{"compound": "rhombohedral PbZnS2", "space_group": "R3m", "method": "PBEsol", "unit cell volume (hexagonal axes, Z = 3) [Å³]": 305.4}
{"compound": "rhombohedral SrAg2Se2", "space_group": "R-3m", "method": "N12", "volume of the conventional unit cell (hexagonal axes) [Å³]": 351.1, "number of atoms in the cell": 15}
{"compound": "orthorhombic Mg2Rh2O5", "space_group": "Cmcm", "method": "r²SCAN", "cell volume V (36 atoms) [Å³]": 357.5, "volume per atom [Å³]": 9.930}
{"compound": "Al12P9Sb2As", "space_group": "Cm", "method": "PBE", "cell volume V [Å³]": 1078, "number of atoms in the cell": 48}
{"compound": "ferroelectric orthorhombic hafnium(IV) oxide", "method": "LDA", "unit cell volume [Å³]": 127.9, "number of formula units Z": 4}
{"compound": "tetragonal Ta2W", "space_group": "I4/mmm", "method": "PET-OMAD-S (machine-learned potential)", "unit cell volume [Å³]": 101.8, "number of atoms in the cell": 6, "volume per atom [Å³]": 16.96}
{"compound": "trigonal Ba2SrI6", "space_group": "P-3", "method": "vdW-DF-cx", "unit cell volume (9 atoms) [Å³]": 363.1, "volume per atom [Å³]": 40.34}
{"compound": "tetragonal MgPd5In2", "space_group": "I4/mmm", "method": "r²SCAN", "unit cell volume (16 atoms) [Å³]": 261.8}